{"formula": "Ta2RhSi2", "sg": "C2/m, no. 12", "xc": "DFT (r2SCAN)", "unit cell volume [Å³]": 298.4, "number of atoms in the cell": 20}
{"formula": "SrCu3S3", "sg": "P63/m, no. 176", "xc": "DFT (r2SCAN)", "unit cell volume [Å³]": 295.7, "number of atoms in the cell": 14, "volume per atom [Å³]": 21.12}